## YCu3P2 in P-3m1
SCAN+rVV10 results
volume of the unit cell (6 atoms): 87.64 Å³

## Ni7GaAs2 in I4/mmm
r2SCAN meta-GGA results
volume of the unit cell: 246.8 Å³
number of atoms in the cell: 20

## TaCoGe2Si2 in R3m
MACE-MPA-0 (machine-learned potential) results
volume of the unit cell (hexagonal axes, Z = 3): 279.4 Å³

## Hf2CN in P4/mmm
DFT (PBEsol) results
volume of the unit cell (4 atoms): 47.22 Å³
volume per atom: 11.80 Å³

## ZrCo2Si2 in I4/mmm
r2SCAN meta-GGA results
volume of the unit cell: 132.6 Å³
number of formula units Z: 2

## K2S2O7 in P1
DFT (PBE) results
volume of the unit cell: 195.0 Å³
number of atoms in the cell: 11

## TiGe in Cmcm
r2SCAN meta-GGA results
volume of the unit cell: 127.8 Å³
number of formula units Z: 4

## La2CdZnP2O2 in P-4m2
MACE-MPA-0 (machine-learned potential) results
volume of the unit cell: 152.0 Å³
number of formula units Z: 1